formula & space group & system & functional & wavenumber of the lowest-lying optical phonon at the Brillouin zone centre (negative if imaginary) [cm-1] & average high-frequency dielectric constant & mean long-wavelength refractive index & birefringence (ne − no) \\
\hline
potassium thallium indium chloride (K₂TlInCl₈) & I-4 & external pressure of 1 GPa & r2SCAN meta-GGA & 37.52 & 2.866 & 1.693 & -0.011 \\